{"formula": "tetragonal La₂ScPt₂", "sg": "P4/mbm, No. 127", "xc": "r²SCAN", "plasma frequency [eV]": 2.86, "vF,rms [×10⁵ m/s]": 2.61, "product of electrical resistivity ρ and carrier mean free path λ [×10⁻¹⁶ Ω m²]": 17.6, "minimum plasma energy ħω_p [eV]": 2.70, "largest intraband plasma frequency [eV]": 3.15, "ρ × λ (best axis) [×10⁻¹⁶ Ω m²]": 14.6}
{"formula": "tetragonal NiCuSn", "sg": "P4₂/mmc, No. 131", "xc": "r²SCAN", "plasma frequency [eV]": 6.02, "vF,rms [×10⁵ m/s]": 7.55, "product of electrical resistivity ρ and carrier mean free path λ [×10⁻¹⁶ Ω m²]": 10.6, "minimum plasma energy ħω_p [eV]": 4.98, "largest intraband plasma frequency [eV]": 6.48, "ρ × λ (best axis) [×10⁻¹⁶ Ω m²]": 9.35}
{"formula": "hexagonal Sr₃Ga₄Al₂", "sg": "P6̄m2, No. 187", "xc": "r²SCAN", "plasma frequency [eV]": 3.52, "vF,rms [×10⁵ m/s]": 5.41, "product of electrical resistivity ρ and carrier mean free path λ [×10⁻¹⁶ Ω m²]": 23.4, "minimum plasma energy ħω_p [eV]": 2.55, "largest intraband plasma frequency [eV]": 3.91, "ρ × λ (best axis) [×10⁻¹⁶ Ω m²]": 19.1}
{"formula": "Y4Rh3Ag", "sg": "P4/mmm", "xc": "r²SCAN", "plasma frequency [eV]": 4.45, "vF,rms [×10⁵ m/s]": 5.35, "product of electrical resistivity ρ and carrier mean free path λ [×10⁻¹⁶ Ω m²]": 14.7, "minimum plasma energy ħω_p [eV]": 4.27, "largest intraband plasma frequency [eV]": 4.54, "ρ × λ (best axis) [×10⁻¹⁶ Ω m²]": 13.3}
{"formula": "rhombohedral SrAg₄Sb₂", "sg": "R3̄m, No. 166", "xc": "r²SCAN", "plasma frequency [eV]": 2.28, "vF,rms [×10⁵ m/s]": 6.19, "product of electrical resistivity ρ and carrier mean free path λ [×10⁻¹⁶ Ω m²]": 62.5, "minimum plasma energy ħω_p [eV]": 2.08, "largest intraband plasma frequency [eV]": 2.37, "ρ × λ (best axis) [×10⁻¹⁶ Ω m²]": 59.0}
{"formula": "rhombohedral K₆PtF₁₂", "sg": "R3̄, No. 148", "xc": "r²SCAN", "plasma frequency [eV]": 0.26, "vF,rms [×10⁵ m/s]": 0.24, "product of electrical resistivity ρ and carrier mean free path λ [×10⁻¹⁶ Ω m²]": 194, "minimum plasma energy ħω_p [eV]": 0.23, "largest intraband plasma frequency [eV]": 0.27, "ρ × λ (best axis) [×10⁻¹⁶ Ω m²]": 187}
{"formula": "orthorhombic Ba₃Cu₂In₉", "sg": "Immm, No. 71", "xc": "r²SCAN", "plasma frequency [eV]": 3.21, "vF,rms [×10⁵ m/s]": 5.26, "product of electrical resistivity ρ and carrier mean free path λ [×10⁻¹⁶ Ω m²]": 27.1, "minimum plasma energy ħω_p [eV]": 2.92, "largest intraband plasma frequency [eV]": 3.42, "ρ × λ (best axis) [×10⁻¹⁶ Ω m²]": 23.3}
{"formula": "orthorhombic Ca₂Rh₂Sn", "sg": "Immm, No. 71", "xc": "r²SCAN", "plasma frequency [eV]": 4.59, "vF,rms [×10⁵ m/s]": 5.39, "product of electrical resistivity ρ and carrier mean free path λ [×10⁻¹⁶ Ω m²]": 13.6, "minimum plasma energy ħω_p [eV]": 3.28, "largest intraband plasma frequency [eV]": 5.86, "ρ × λ (best axis) [×10⁻¹⁶ Ω m²]": 9.42}
{"formula": "orthorhombic CeCo₂Al₈", "sg": "Pbam, No. 55", "xc": "r²SCAN", "plasma frequency [eV]": 1.51, "vF,rms [×10⁵ m/s]": 1.86, "product of electrical resistivity ρ and carrier mean free path λ [×10⁻¹⁶ Ω m²]": 43.9, "minimum plasma energy ħω_p [eV]": 1.19, "largest intraband plasma frequency [eV]": 1.86, "ρ × λ (best axis) [×10⁻¹⁶ Ω m²]": 31.9}
{"formula": "MgRhZn6", "sg": "P6/mmm", "xc": "r²SCAN", "plasma frequency [eV]": 5.12, "vF,rms [×10⁵ m/s]": 6.25, "product of electrical resistivity ρ and carrier mean free path λ [×10⁻¹⁶ Ω m²]": 13.2, "minimum plasma energy ħω_p [eV]": 4.93, "largest intraband plasma frequency [eV]": 5.48, "ρ × λ (best axis) [×10⁻¹⁶ Ω m²]": 13.1}
{"formula": "tetragonal Mg₂Pd₉Au", "sg": "P4/mmm, No. 123", "xc": "r²SCAN", "plasma frequency [eV]": 4.75, "vF,rms [×10⁵ m/s]": 3.81, "product of electrical resistivity ρ and carrier mean free path λ [×10⁻¹⁶ Ω m²]": 10.7, "minimum plasma energy ħω_p [eV]": 4.52, "largest intraband plasma frequency [eV]": 4.86, "ρ × λ (best axis) [×10⁻¹⁶ Ω m²]": 10.3}
{"formula": "orthorhombic Ni₆PdCu₅", "sg": "Immm, No. 71", "xc": "r²SCAN", "plasma frequency [eV]": 5.23, "vF,rms [×10⁵ m/s]": 3.45, "product of electrical resistivity ρ and carrier mean free path λ [×10⁻¹⁶ Ω m²]": 8.67, "minimum plasma energy ħω_p [eV]": 5.01, "largest intraband plasma frequency [eV]": 5.35, "ρ × λ (best axis) [×10⁻¹⁶ Ω m²]": 8.01}